{"compound": "B6AlP5As2", "space_group": "R3m, no. 160", "method": "PET-OMat-S (machine-learned potential)", "volume of the conventional unit cell (hexagonal axes) [Å³]": 560.0, "number of atoms in the cell": 42}
{"compound": "Zn3HgSe3Te", "space_group": "Imm2, no. 44", "method": "PET-OMAD-S (machine-learned potential)", "unit cell volume [Å³]": 807.8, "number of formula units Z": 4, "volume per atom [Å³]": 25.24}
{"compound": "Sr2CaSbBr2Cl", "space_group": "P4/mmm", "method": "PBEsol+D3", "cell volume V [Å³]": 234.1, "number of atoms in the cell": 7}
{"compound": "ZnHf4Mg", "space_group": "P4/mmm, no. 123", "method": "vdW-DF2", "cell volume [Å³]": 132.6, "number of formula units Z": 1, "volume per atom [Å³]": 22.09}